Simulation summary

o-Ni4B3 by PBEsol => volume of the conventional unit cell (28 atoms) 228.8 Å³